* SrLaAgS3 (P21/m): r²SCAN+rVV10 largest phonon frequency in the Brillouin zone 303 cm-1, highest LO phonon frequency at Γ 303 cm-1, mean phonon frequency 157 cm-1, Debye temperature from the mean phonon frequency 301 K, maximum phonon gap 0 cm-1, vibrational zero-point energy 29.2 meV/atom
* double perovskite La2MgPtO6: DFT (r2SCAN) hole Fröhlich parameter α_h 3.67, binding energy of the hole polaron 205 meV, hole polaron effective mass 5.2 m_e, effective LO phonon energy ħω_LO 53 meV
* Hf2PdZn16 (R3m, no. 160): DFT (r2SCAN) (ρλ)_max (worst transport axis) 19.3 ×10⁻¹⁶ Ω m²
* CdCl2-type CdBr2 (R-3m, no. 166): r²SCAN+rVV10 elastic tensor component C11 52.9 GPa, elastic tensor component C12 19.9 GPa, elastic tensor component C13 10.5 GPa, elastic tensor component C33 24.3 GPa, elastic tensor component C44 6.5 GPa, elastic tensor component C14 -1.7 GPa
* ScCuGe (Pnma, no. 62): DFT (r2SCAN) ε_2^inter(0.5 eV) 21, ε_2^inter(0.75 eV) 25, ε_2^inter(1 eV) 26, ε_2^inter(1.25 eV) 26, ε_2^inter(1.5 eV) 27, ε_2^inter(2 eV) 22
* VFeZn2 (I4/mmm, no. 139): r²SCAN + SOC local orbital moment on V for spin quantisation along the c axis -0.028 μ_B, m_orb(V) for M ∥ a -0.025 μ_B
* BaAu3Ga2 (Cmcm, no. 63): DFT (r2SCAN) occupation n_4p per Ga atom 2.6, gallium 4p band centre (filled states only, Fermi level at zero) -3.66 eV
* AgSO3F (P21, no. 4), n-type conduction: HSE06 + SOC peak thermoelectric power factor per relaxation time at 900 K 16 ×10¹⁰ W/(m K² s)
* UCrC2 (Pnma, no. 62): DFT (r2SCAN) atomic volume 11.7 A^3/atom
* La5AgSe8 (I-4, no. 82): r²SCAN + SOC undoped electrical conductivity over relaxation time at 900 K 0.00020 ×10¹⁸ per Ω m s
* Cu2AgSn (Fm-3m, no. 225): DFT (r2SCAN) average Bader volume of Cu 13.1 Å^3, average Bader volume of Ag 16.9 Å^3, average Bader volume of Sn 19.4 Å^3
* KTaSe3 (P63mc): r²SCAN+rVV10 average Bader charge of K 0.86 e, average Bader charge of Ta 1.84 e, average Bader charge of Se -0.90 e
* Ca11Al14O32 (C2, no. 5), n-type conduction: HSE06 + SOC Seebeck coefficient at 600 K and a carrier concentration of 1e+18 cm⁻³ -503 μV/K, Seebeck coefficient at 600 K and a carrier concentration of 1e+19 cm⁻³ -307 μV/K, Seebeck coefficient at 600 K and a carrier concentration of 1e+20 cm⁻³ -132 μV/K
* Mg2SiO4 (I-42d, no. 122), neutral point defect Si_i, 56-atom cell, from the pure elements: vdW-DF2 (remark: doubtful: it includes the strain energy of another functional's geometry) defect formation energy 6.85 eV
* YCrS3 (Pnma), (101) surface: r²SCAN+rVV10 surface formation energy 1.06 J/m^2
* K2YScS4 (P2/m, no. 10): DFT (r2SCAN) convex hull distance ΔE_hull 12 meV/atom, cohesive energy per atom 4.81 eV/atom, density 2.89 g/cm^3